At the PBEsol level, triclinic ScIn5Sb2Te4 [P1] shows a cell volume (Z = 1) of 341.8 Å³.
According to PBEsol, tetragonal ordered MnAl0.5In0.5 [P4/mmm] has a volume of the unit cell (4 atoms) of 58.39 Å³.
At the Stillinger-Weber (force field) level, orthorhombic cadmium zinc telluride (CdZnTe2) [Pmc2_1] shows a volume of the conventional unit cell of 248.5 Å³ and a number of formula units Z of 2.
According to r2SCAN, MnF3 [R-3c] has a volume of the unit cell (hexagonal axes) of 324.2 Å³ and a number of atoms in the cell of 24.
At the r2SCAN level, trigonal calcium lead oxide (Ca9Pb3O2) [P-3m1] shows a volume of the conventional unit cell (Z = 1) of 354.2 Å³.
According to rVV10, triclinic Al4SeS3H4 [P1] has a unit-cell volume of 234.8 Å³ and a number of formula units Z of 1.
At the N12 level, LaPt4Zn [F-43m] shows a conventional cell volume of 434.4 Å³ and a number of formula units Z of 4.
At the rev-vdW-DF2 level, monoclinic SbOBr2I [C2/m] shows a unit cell volume (20 atoms) of 564.4 Å³ and a volume per atom of 28.22 Å³.
At the PBEsol level, monoclinic hafnium zirconium molybdenum oxide (HfZrMo4O16) [C2/m] shows a unit cell volume of 717.2 Å³, a number of formula units Z of 2 and a volume per atom of 16.30 Å³.
At the PBEsol level, antiperovskite Sc3InC shows a unit-cell volume of 91.48 Å³ and a number of formula units Z of 1.
At the PBEsol level, Sr2MgS3 [P-3m1] shows a conventional cell volume (6 atoms) of 139.8 Å³.
According to PET-OMat-S+D3(BJ) (machine-learned potential), monoclinic MgHgZn2TeSe3 [Cm] has a unit-cell volume of 422.9 Å³ and a number of formula units Z of 2.